DFT results

r2SCAN run on BaInP in No. 62 finished: incompressibility = 30 GPa
r2SCAN run on cubic CdSe in No. 216 finished: incompressibility = 51 GPa; vs experimental value: CdSe (P63mc): bulk modulus 55 GPa